Computed values

1. ZrAuCu (No. 107): r2SCAN meta-GGA bulk modulus B0 148 GPa
2. Tl2CoI4 (No. 11): r²SCAN+U+rVV10 EFG tensor eigenvalue Vzz for Co 1.27 ×10²¹ V/m², quadrupole asymmetry parameter for cobalt 0.25, magnitude of CQ(Co) 12.9 MHz, highest zero-field quadrupole resonance frequency of the Co nuclei 2.74 MHz
3. La3RhGa2 (Pnma): r2SCAN meta-GGA number of electrons in occupied 4s states per Ga atom 1.2, mean energy of the filled gallium 4s states measured from the Fermi level -5.95 eV, number of electrons in occupied 4p states per Ga atom 2.1, mean energy of the filled gallium 4p states measured from the Fermi level -1.35 eV
4. PbMo6S8 (lead molybdenum sulfide) (No. 148): r2SCAN meta-GGA E_hull 0.0 meV per atom, atomisation energy per atom 4.81 eV per atom, ρ_calc 5.99 g/cm3, E_form (SOC) -0.778 eV per atom [lab value: density = 6.18 g/cm³ (Chevrel)]
5. K3SbSe3 (No. 198): r²SCAN+rVV10 C11 31.3 GPa, C12 9.5 GPa, C44 8.9 GPa
6. CeGd3S4 (No. 12), Mössbauer signal from 155Gd nuclei: r2SCAN meta-GGA mean IS (vs. SmPd3 source) 0.71 mm/s
7. two-layer pseudowollastonite (CaSiO3) (C2/c), +2.4% uniaxial strain along [001]: HSE06 hybrid DFT theoretical direct band gap 6.532 eV
8. a-Al2O3 with an AlCu overlayer: r²SCAN with HSE06 band edges (remark: a learned potential made the glass; doubtful) p-SBH 4.44 eV